| Formula | Symmetry | Case | Functional | Result |
|---|---|---|---|---|
| Na2BaCoV2O8 | P-3 | - | r2SCAN+U | calculated direct gap Eg^dir 3.08 eV |
| Hf0.259Ti0.741Se2 | P-3m1 | random alloy | HSE06 hybrid DFT | calculated direct gap Eg^dir 0.92 eV |
| hexagonal VRbI3 | P63cm, #185 | - | HSE06 hybrid DFT | calculated direct gap Eg^dir 3.80 eV; bandgap calculated with spin–orbit coupling (SOC) 3.70 eV |
| Ba2CrO5 | C2/m | - | HSE06 hybrid DFT | calculated direct gap Eg^dir 2.38 eV; bandgap calculated with spin–orbit coupling (SOC) 2.35 eV |
| K2OsBr6 | C2/m | - | HSE06 hybrid DFT | calculated direct gap Eg^dir 1.50 eV |
| Na2TiGeO5 | P4/nmm | - | HSE06 hybrid DFT | calculated direct gap Eg^dir 5.51 eV; bandgap calculated with spin–orbit coupling (SOC) 5.33 eV |
| tetragonal Ca3CoSe4O12 | I41/a, #88 | - | HSE06 hybrid DFT | calculated direct gap Eg^dir 4.74 eV |
| monoclinic VK2P2S7 | C2/m, #12 | - | HSE06 hybrid DFT | calculated direct gap Eg^dir 2.12 eV |